Computed values

- LaFeZr2N4 (Cmcm): r²SCAN C11 343 GPa, C12 135 GPa, C13 105 GPa, C22 386 GPa, C23 120 GPa, C33 334 GPa
- Y3CuGa2 (Pnma): r²SCAN Bader partial charge averaged over Y sites 1.51 e, Bader partial charge averaged over Cu sites -1.05 e, Bader partial charge averaged over Ga sites -1.74 e
- PtHBr (Ama2): r²SCAN+rVV10 conduction-band density-of-states effective mass 3.4 m0, effective DOS Nc (T = 300 K) 1.6e+20 cm^-3, gap to the next-higher conduction band 0.54 eV, hole mass 2.0 m0, mh* (DOS) 6.7 m0, hole effective density of states (Nv) at 300 K 4.3e+20 cm^-3
- ZnBe3O4 (I-42m): r²SCAN+U, scaled to measurement r²SCAN+U emission energy Eem of Mn²⁺ 2.27 eV
- LaY3Cr4O12 (Pm): HSE max abs(m) in Cr atomic spheres 2.40 μ_B
- NdTiNbO6 (Pna21): r²SCANh decomposition energy (negative if stable) 1 meV per atom
- Sr2CoZnO2Se2 (P3m1): HSE (remark: not the ground state) calculated band gap Eg 2.68 eV
- AlBO3 (aluminium orthoborate) (C2/c): HSE calculated Eg (direct) 8.83 eV
- CaMg2Cu2Si2 (R-3m): r²SCAN density of electronic states at εF 0.21 per eV per atom
- NiInZrTe3 (P21/m): r²SCAN+rVV10 Ni 3d electron count per atom (filled states) 8.9, EF-referenced center of mass of the occupied Ni 3d partial DOS -1.60 eV, In 5s electron count per atom (filled states) 1.8, EF-referenced center of mass of the occupied In 5s partial DOS -3.94 eV, In 5p electron count per atom (filled states) 1.2, Zr 4d electron count per atom (filled states) 3.0
- P63mc CdS(11-20)/I4/mmm Ca4P2O(001) heterojunction: r²SCAN+rVV10 with HSE06 band edges valence band offset Ev(CdS) − Ev(Ca4P2O) -1.00 eV, conduction band offset Ec(CdS) − Ec(Ca4P2O) -0.84 eV
- KCN (Cc): r²SCAN K 3p electron count per atom (filled states) 6.0, centre of gravity of the occupied K 3p states with respect to the top of the valence band -10.79 eV, C 2p electron count per atom (filled states) 2.5, centre of gravity of the occupied C 2p states with respect to the top of the valence band -1.05 eV, N 2p electron count per atom (filled states) 3.7, centre of gravity of the occupied N 2p states with respect to the top of the valence band -1.71 eV